Calculated properties

Q: What does r2SCAN+U+rVV10 give for O1-NiO2 [P-3m1, trigonal]?
A: The total spin moment is 0.00 μB/formula unit.

Task: estimate the PBEsol result for orthorhombic CrIn2Se4 [Imma, orthorhombic].
Answer: total spin moment 3.30 μB/formula unit